## HfNb3Ge4 [Pmmn]
MACE-MPA-0 (machine-learned potential) results
unit cell volume (16 atoms): 277.8 Å³

## trigonal GeSi7C8 [P3m1, trigonal]
PET-OMat-S (machine-learned potential) results
unit cell volume: 171.1 Å³
number of formula units Z: 1

## tetragonal MgV2O4 [I41/amd, tetragonal]
r²SCAN results
unit cell volume (28 atoms): 295.7 Å³

## orthorhombic Ba3ThSe7 [Imm2, orthorhombic]
vdW-DF3-opt2 results
unit cell volume (22 atoms): 685.1 Å³